1. rutile titanium dioxide, titanium–oxygen divacancy (V_Ti–V_O): HSE06 (remark: sensitive to the host's soft mode; the host may rearrange around v_O–v_Ti(+1); the host may rearrange around v_Ti(-1)) Eb ((V_O-V_Ti)⁺ from V_O²⁺ + V_Ti⁻, positive if bound) 1.37 eV
2. P63/mmc AlTi4N3(0001) on Fm-3m Th(100): r2SCAN+rVV10 work of separation (WoS) 3.27 J m⁻², minimum distance across the interface d_min 2.82 Å, contact potential difference Φ(AlTi4N3) − Φ(Th) 1.31 eV
3. Fe2Ni6Ga intermetallic [C2/m]: r2SCAN Fe-site Vzz -0.86 ×10²¹ V/m², EFG asymmetry parameter η at the Fe site 0.35, Ga-site Vzz 0.89 ×10²¹ V/m², EFG asymmetry parameter η at the Ga site 0.59, modulus of the gallium nuclear quadrupole coupling e²Qq/h 3.68 MHz, position of the highest-frequency peak in the gallium NQR spectrum 1.94 MHz
4. Fd-3m MgAl2O4(100)/Pnma LaAsTe(001): r2SCAN+rVV10 minimum distance across the interface d_min 2.34 Å
5. CsSb2S4 [P-1]: r2SCAN + SOC intrinsic σ/τ at 900 K 0.00093 ×10¹⁸ per Ω m s
6. Ca2RhNbO6 [P21/c], (001) surface, ending in Ca2O2 over 2 O, from the bulk band edges: r2SCAN surface ionization energy 3.37 eV
7. calcium magnesium platinum silicide (CaMgPt2Si2) [P-3m1]: r2SCAN 3d-projected local density of states at the Fermi level per eV per calcium atom 0.26, 5d-projected local density of states at the Fermi level per eV per platinum atom 0.22, 3p-projected local density of states at the Fermi level per eV per silicon atom 0.53
8. Sr4Ag3AuP2Sb2 [Imm2]: PET-OMAD-S (machine-learned potential) V/N 25.1 Å³ per atom
9. C12H12ClNO3 [P-1]: r2SCAN+rVV10 N-site Vzz -6.70 ×10²¹ V/m², EFG asymmetry parameter η at the N site 0.23, modulus of the nitrogen nuclear quadrupole coupling e²Qq/h 3.31 MHz, position of the highest-frequency peak in the nitrogen NQR spectrum 2.67 MHz, Cl-site Vzz 35.1 ×10²¹ V/m², EFG asymmetry parameter η at the Cl site 0.10
10. amorphous Ta80Hf14Al6 oxide: r2SCAN+rVV10 (remark: a learned potential made the glass; this method failed its lab check; its conductivities tend to be low) Allen–Feldman thermal conductivity κAF at T = 600 K 0.784 W m-1 K-1
11. niobium indium tin carbide (Nb4InSnC2) [P-6m2]: r2SCAN (remark: metallic, and in good metals electrons carry most of the heat) K/μ 1.85, longitudinal acoustic velocity 5.95 km s⁻¹, shear wave velocity 3.34 km s⁻¹, average sound speed v_avg 3.71 km s⁻¹, characteristic Debye temperature Θ 440 K, minimal lattice thermal conductivity (k_min) 1.1 W m-1 K-1
12. TiMo2Se4S2 [P3m1]: r2SCAN + SOC (remark: The undoped crystal's own electrons and holes change the coefficient by 10 μV/K or more up to 10²⁰ per cm³ at 300 K, up to 10²⁰ at 600 K and up to 10²¹ at 900 K, and the second set's often at heavier doping and lower temperature too. Those values, of which some even have their sign reversed, hang on the overlap, and on giving electrons and holes the same relaxation time. r2SCAN can close a real gap. HSE06 gives these bands a gap of 0.05 eV) ni at 300 K 2.7e+20 cm^-3, ni at 600 K 3.8e+20 cm^-3, ni at 900 K 5.6e+20 cm^-3
13. lithium neptunium tin chloride (LiNpSnCl6) [P-31c]: r2SCAN+rVV10 minimum Li–Cl interatomic distance 2.57 Å, minimum Np–Cl interatomic distance 2.74 Å, minimum Sn–Cl interatomic distance 2.84 Å
14. RbVO2(SeO4)·3H2O [P2_1]: r2SCAN elastic constant C11 120 GPa, elastic constant C12 12.6 GPa, elastic constant C13 22.5 GPa, elastic constant C22 39.7 GPa, elastic constant C23 17.8 GPa, elastic constant C33 43.6 GPa
15. Ga2Al2As3Sb [Fmm2]: PBEsol directionally averaged hole effective mass (harmonic mean) 0.140 m0, Voigt–Reuss–Hill shear modulus 37.70 GPa, Young's modulus E in the Hill approximation 94.88 GPa, polycrystalline Poisson's ratio ν (Hill average) 0.258, empirically estimated Vickers hardness 5.693 GPa
16. Si2(CN2)N2 [Aea2]: r2SCAN+rVV10 calculated density 2.25 g/cm^3, formation energy ΔEcp relative to the most competing phases 101 meV/atom, cohesive energy 6.02 eV atom⁻¹
17. Y2PPo [R-3m]: the Boltzmann equation for a metal (r2SCAN, scaled by Ziman's formula, with PBEsol's spin-orbit correction) ρph(77 K) from Ziman's formula (r2SCAN, with any SOC correction) 5.40 μΩ·cm
18. lanthanum tantalum oxynitride (LaTaON2) [P1]: r2SCAN DOS effective mass md* of the conduction band 0.53 m0, effective conduction band density of states (300 K) 9.7e+18 cm^-3, energy separation to the next conduction band 0.10 eV, effective hole mass 2.5 m0, hole DOS effective mass 3.7 m0, NV (300 K) 1.8e+20 cm^-3
19. thallium silver gold telluride (Tl2AgAuTe2) [P-6m2]: r2SCAN+rVV10 thallium 6s occupation number per atom 1.9, occupied Tl 6s band centre relative to EF -5.30 eV, thallium 6p occupation number per atom 1.2, silver 4d occupation number per atom 9.8, occupied Ag 4d band centre relative to EF -4.63 eV, gold 5d occupation number per atom 9.7
20. Li3Ca2Ni3N3 [P2/m], double counting: fixed, bands: r2scan, kelvin: 600: r2SCAN+DMFT at 600 K with a fixed double counting, paramagnetic energy gap from paramagnetic DMFT 0.0 eV, largest long-time local moment (z component, paramagnetic DMFT) 0.28 Bohr magnetons, highest DMFT-calculated instantaneous local moment along the quantization axis 1.04 Bohr magnetons
21. Ti2TaAl5 intermetallic [I4/mmm]: LDA V/N 15.3 Å³ per atom
22. Ca3GeTe4 [Pmn2_1]: r2SCAN+rVV10 conduction-band effective mass along b 0.21 m0, electron effective mass along c 0.21 m0, electron effective mass along a 28 m0
23. silver scandium zirconium selenide (AgScZrSe4) [Imma]: r2SCAN+rVV10 frequency of the highest phonon mode 288 cm⁻¹, frequency of the highest longitudinal optical (LO) mode at the Γ point 288 cm⁻¹, mean vibrational frequency 144 cm⁻¹, Debye temperature from the mean phonon frequency 277 K, largest phonon band gap 0 cm⁻¹, ZPE 26.8 meV/atom
24. Ga2SiS [I-42d], P dopant on a S site (P_S): r2SCAN, against HSE06's band edges acceptor charge transition level referenced to the VBM 0.15 eV, deepest defect transition level, from the nearer of the VBM and CBM 0.15 eV